Simulation summary

CuTh$_5$PO$_9$ in P-3m1, #164
functional: r2SCAN
unit-cell volume (32 atoms): 485.8 Å³
volume per atom: 15.18 Å³

Li5BiO5 in C2/m
functional: LDA
unit-cell volume: 230.2 Å³
number of atoms in the cell: 22

Cr$_6$C$_5$ in C2/m, #12
functional: r2SCAN
unit-cell volume: 203.2 Å³
number of atoms in the cell: 22
volume per atom: 9.238 Å³

HfSiO$_4$ in P2$_1$, #4
functional: PBEsol
unit-cell volume: 498.3 Å³
number of formula units Z: 4
volume per atom: 20.76 Å³

LiCdSBr in P3m1, #156
functional: r2SCAN+rVV10
unit-cell volume: 100.2 Å³
number of formula units Z: 1

Sr$_2$Y$_5$As$_5$ in I4/mmm, #139
functional: r2SCAN+rVV10
unit-cell volume: 706.3 Å³
number of atoms in the cell: 24

Rb3TiF7 in P4/mbm
functional: PBE
unit-cell volume (Z = 2): 416.0 Å³

ordered Mg$_{0.25}$Cd$_{0.5}$Zn$_{0.25}$Se in I-4, #82
functional: r2SCAN
unit-cell volume (16 atoms): 423.7 Å³

La$_4$Y$_2$O$_9$ in C2/m, #12
functional: PET-OMat-S (machine-learned potential)
unit-cell volume (Z = 2): 468.7 Å³

In$_2$Ga$_3$Sb$_3$As$_2$ in R3m, #160
functional: r2SCAN
unit-cell volume (hexagonal axes): 863.9 Å³
number of formula units Z: 3
volume per atom: 28.80 Å³

LaUO4 in R-3m
functional: r2SCAN
unit-cell volume (hexagonal axes): 252.4 Å³
number of atoms in the cell: 18
volume per atom: 14.02 Å³

rutile VO2 in P42/mnm
functional: PBEsol
unit-cell volume: 57.84 Å³
number of atoms in the cell: 6
volume per atom: 9.641 Å³